First-principles data

formula & space group & system & theory & remark & result & observed \\
\hline
TaCu$_{3}$Te$_{2}$S$_{2}$ & Cmm2 & - & r2SCAN & - & incompressibility 39 GPa & - \\
Na(110) (Im$\bar{3}$m)/Pd(111) (Fm$\bar{3}$m) stack, fit 3 & - & - & r²SCAN+rVV10 & - & work of separation 1.90 J/m^2; minimum atom–atom distance between film and substrate 2.66 angstrom; contact potential difference -2.40 eV & - \\
Si(100) with an Os overlayer & - & - & r²SCAN with HSE06 band edges & - & Schottky barrier Φ$_{n}$ 0.581 eV; Schottky barrier Φ$_{p}$ 0.538 eV & Os on Si: Schottky barrier for electrons = 0.7 eV (300 K, n-type, highest reported value) \\
BSCCO-2212 (Bi2212) & Ccc2 & - & r²SCAN+U+rVV10 & - & Sr-site V$_{zz}$ -2.17 ×10²¹ V/m²; EFG asymmetry (Sr) 0.52; Sr NQCC (absolute value) 16.0 MHz; highest Sr NQR frequency 2.60 MHz; Ca-site V$_{zz}$ -1.32 ×10²¹ V/m²; EFG asymmetry (Ca) 0.09 & - \\
Al$_{4}$Ga$_{4}$Se$_{7}$S & P3m1 & +3% biaxial strain in the (0001) plane & r²SCAN+D3(BJ) & - & volume 25.4 Å³/atom & - \\
zinc blende gallium(III) phosphide & F$\bar{4}$3m & N–vacancy pair moving on the P sublattice, singly positive & r2SCAN & At the lowest form or the saddle a carrier is only weakly bound, and spreads over much of the supercell & migration barrier in all three dimensions 2.79 eV; energy of the highest-lying transition state in which the impurity atom moves 2.74 eV & - \\
Zn3CdSSeTe2 & No. 8 & - & PBEsol & - & min. optical phonon freq. at Γ (imag. as negative) 52.55 1/cm & - \\
MoSe2 on antimonene & - & - & r²SCAN+rVV10 & - & binding energy E$_{b}$ 13.98 meV/Å²; van der Waals gap 3.669 angstrom; potential step due to the interface dipole 0.052 eV & - \\
K2BaNb2O7 & I4/mmm & - & HSE06 & - & theoretical bandgap 2.86 eV & - \\
Nb2Fe3Rh & P63/mmc & - & r2SCAN & - & closest Fe–Fe contact distance 2.36 angstrom; closest Fe–Rh contact distance 2.51 angstrom; closest Nb–Fe contact distance 2.85 angstrom & - \\
GaCu$_{2}$SrF$_{8}$ & P$\bar{1}$ & - & r2SCAN & - & volume 13.3 Å³/atom & - \\
Mg$_{2}$Sr$_{4}$B$_{3}$C$_{9}$O$_{15}$N$_{9}$ & R3 & - & HSE06 & - & net spin moment 0.00 μB per atom & - \\
BiIn$_{2}$Ti$_{5}$ & I4/mmm & - & r2SCAN & - & worst-axis resistivity scaling figure of merit ρ$_{0}$ × λ 42.6 ×10⁻¹⁶ Ω m² & - \\
SnGaSrH & P3m1 & - & r2SCAN & - & Sr-site V$_{zz}$ 2.57 ×10²¹ V/m²; EFG asymmetry (Sr) 0.00; Sr NQCC (absolute value) 19.0 MHz; highest Sr NQR frequency 3.16 MHz; Ga-site V$_{zz}$ 3.68 ×10²¹ V/m²; EFG asymmetry (Ga) 0.00 & - \\
MnFe$_{2}$Si & Fm$\bar{3}$m & - & MS2 & - & formation energy -0.34 eV/atom & - \\
Bi$_{4}$Au$_{3}$Sm$_{3}$ & I$\bar{4}$3d & (110) face & r²SCAN+rVV10 & - & E$_{surf}$ 1.09 J/m^2 & - \\